Simulation summary

trigonal RbCu3SSe (P3m1, trigonal) was studied in HSE03, where its conventional cell volume (6 atoms) equals 166.7 Å³.

tetragonal Sr2Pt3ZnSb4 (P-4m2, tetragonal) was studied in DFT (r2SCAN), where its conventional cell volume equals 236.2 Å³ and its number of formula units Z equals 1.